DFT results

We ran r²SCAN+rVV10 on AgCuInGaTe₄ (I4̄, no. 82) and found that its zz component of the Ag electric-field-gradient tensor in its principal axis system is 1.84 ×10²¹ V/m², its asymmetry parameter of the electric field gradient at Ag is 0.00, its zz component of the Cu electric-field-gradient tensor in its principal axis system is 0.35 ×10²¹ V/m², its asymmetry parameter of the electric field gradient at Cu is 0.00, its absolute value of the nuclear quadrupole coupling constant of copper is 1.87 MHz and its highest NQR transition frequency for Cu is 0.933 MHz.
We ran DFT (r2SCAN) on intermetallic Pd₃AgBi (P2₁/m, no. 11) and found that its g(EF) is 0.43 per eV per atom.
When intermetallic Ta₃Mg (P4/mmm, no. 123) is calculated with DFT (PBEsol) (remark: without LO-TO splitting), the top zone-centre optical mode is 284 cm^-1.
When calcium copper silicide (CaCuSi) (I4₁md, no. 109) is calculated with DFT (r2SCAN), the ε″ (interband, 3 eV) is 4.7 and the ε″ (interband, 5 eV) is 7.6.
When palladium zinc silicide (Pd₅ZnSi) (P4/mmm, no. 123) is calculated with DFT (r2SCAN), the bulk elastic modulus is 171 GPa.
We ran DFT (r2SCAN) on Ba3Sr2Ca2In4 (P-3m1) and found that its average QTAIM charge of Ba is 1.01 e, its average QTAIM charge of Sr is 1.23 e, its average QTAIM charge of Ca is 1.25 e and its average QTAIM charge of In is -2.00 e.
When intermetallic Sc₂GaSn₃ (I4₁/amd, no. 141) is calculated with DFT (r2SCAN), the Drude plasma energy ħΩ_p is 4.50 eV, the root-mean-square Fermi velocity is 6.31 ×10⁵ m/s, the ρ0λ product is 16.7 ×10⁻¹⁶ Ω m², the lowest plasma frequency ωp is 2.84 eV, the ωp,max is 5.13 eV and the ρλ product along the best axis is 13.1 ×10⁻¹⁶ Ω m².
When GaBiO4 (Cmmm) (+2.25% shear strain between [100] and [001]) is calculated with DFT (r2SCAN), the mean nearest-neighbour distance is 1.993 Å, the shortest center-to-vertex distance in the Ga coordination polyhedron is 1.970 Å and the d_max from Ga to its first coordination shell is 2.035 Å.
We ran r²SCAN+rVV10 on lanthanum aluminum selenide (La₃AlSe₆) (Cmc2₁, no. 36) and found that its mean atomic volume is 29.2 Å³ per atom.
We ran hybrid DFT (HSE06) on calcium yttrium molybdenum oxide (CaY₂MoO₆) (P1, no. 1) and found that its largest absolute integrated magnetization in any Mo atomic sphere is 1.09 Bohr magnetons.
When K₂MnBr₂F₂ (I4/mmm, no. 139) is calculated with r²SCAN+U, the m* of holes parallel to the (001) plane is 5.8 m₀ and the hole mass parallel to the c-axis is 1.4 m₀.
We ran DFT (r2SCAN) on Ti4WC4N (R-3m) and found that its mass per unit volume is 7.24 g/cm3, its formation energy ΔEcp relative to the most competing phases is 51 meV per atom, its E_coh per atom is 7.19 eV/atom and its electronic density of states at the Fermi level N(EF) is 0.33 per eV per atom.